Computed values

- Na3Cu2FeO6 (space group C2/m), (100) surface: r²SCAN+U specific surface energy 0.71 J/m^2
- monoclinic F$_{9}$K$_{2}$Nb$_{3}$ (space group C2/m), (010) surface: r²SCAN specific surface energy 0.17 J/m^2